{"formula": "HfTaNi4", "sg": "Imma", "xc": "DFT-r2SCAN", "unscreened plasma energy of the conduction electrons [eV]": 3.98, "minimum unscreened plasma energy over polarizations [eV]": 2.97, "lowest plasmon frequency [eV]": 12.08, "solar absorptance αs (opaque) [%]": 50, "light transmittance τv of a 10 nm layer [%]": 27, "width of the hyperbolic frequency range [eV]": 0.00}
{"formula": "a-SiZrBaON (30.4 at.% Si, 4.7 at.% Zr, 4.3 at.% Ba, 32.1 at.% O and 28.4 at.% N)", "xc": "r2SCAN+rVV10", "remark": "a learned potential made the glass", "mass density (ρ) [g/cm^3]": 3.489, "Young's modulus of elasticity [GPa]": 117.083, "avg. CN of cations": 4.620, "mean bond length ⟨d⟩ [Å]": 1.987, "E_form [eV atom⁻¹]": -2.134}
{"formula": "BiCu3S3", "sg": "P2_12_12_1", "case": "S-on-Bi antisite (S(Bi)), under the most favorable growth conditions for the defect", "xc": "r2SCAN with HSE06 band edges", "remark": "further charges may be stable", "E_form at the VBM (q = -1) [eV]": 3.00, "E_form at the VBM (q = -3) [eV]": 5.36}
{"formula": "ordered SrHf0.5Ti0.5O3", "sg": "P4/mmm", "case": "5 GPa", "xc": "DFT-r2SCAN", "V/N [Å³/atom]": 12.6}
{"formula": "NiV3O8", "sg": "C2", "xc": "r2SCAN+U", "shortest V–O bond length [Å]": 1.66, "shortest Ni–O bond length [Å]": 1.92}
{"formula": "AlN", "sg": "R3m", "xc": "DFT-r2SCAN", "Raman shift of the strongest line [cm-1]": 662, "percentage share of the strongest Raman line in the spectrum's area": 25, "⟨ε∞⟩": 4.25, "experimental value": "AlN (P63mc): electronic permittivity 4.6"}
{"formula": "Bi2Se2S", "sg": "R3m", "case": "Se self-interstitial (Se(i))", "xc": "r2SCAN+rVV10 with HSE06 band edges", "remark": "further charges may be stable", "trap level Et − Ev (+4/+2) [eV]": 0.31, "trap depth Ec − Et (+4/+2) [eV]": 0.80, "trap level Et − Ev (0/-2) [eV]": 1.02, "trap depth Ec − Et (0/-2) [eV]": 0.09}
{"formula": "Ba3In2O6", "sg": "I4/mmm", "case": "Ba vacancy (V(Ba)), Wyck. 4e, frac. coords 0 0 0.18, defect's lowest-energy growth limit", "xc": "r2SCAN with HSE06 band edges", "remark": "further charges may be stable", "formation energy (EF = Eg/2) [eV]": 2.75}
{"formula": "niobium(110)/cubic lanthanum aluminate (110) stack", "xc": "r2SCAN+rVV10", "remark": "this method failed a lab check: work of separation", "interface separation energy [J/m²]": 2.17}
{"formula": "Mn23C6", "sg": "Fm-3m", "case": "(111) surface, ending in 3 Mn over 3 Mn and 2 C", "xc": "DFT-r2SCAN", "tensile surface stress τ averaged over in-plane directions [N/m]": 0.7}
{"formula": "a-La0.9Sc0.1O1.5/gallium nitride interface", "xc": "r2SCAN with hybrid band edges", "remark": "a learned potential made the glass", "ΔEv (barrier for holes) [eV]": 0.305}
{"formula": "BiFeVO5", "sg": "P-1", "xc": "r2SCAN+U", "ΔEf [eV atom⁻¹]": -1.92}
{"formula": "ZnGa2TeO6", "sg": "C2/c", "xc": "DFT-r2SCAN", "hole effective mass along a direction 21° from [101] [m0]": 2.5, "m*h,b [m0]": 5.3, "hole effective mass along a direction 13° from [10−1] [m0]": 5.5}
{"formula": "Nb2Se(001)/AuSn4(110) stack", "xc": "r2SCAN+rVV10", "interface separation energy [J/m²]": 1.13, "d_min (film–substrate) [Å]": 2.88, "Φ(film) − Φ(substrate) [eV]": -0.71}
{"formula": "Mg3FeSi2O8", "sg": "Pmc2_1", "xc": "r2SCAN+U", "distance to the convex hull [meV atom⁻¹]": 1, "calculated density [g/cm^3]": 3.53}
{"formula": "RbNaInI3", "sg": "P2_1/m", "xc": "r2SCAN+rVV10", "computed smallest valence-to-conduction band separation at the same k-point [eV]": 2.21, "computed band gap with SOC [eV]": 2.10}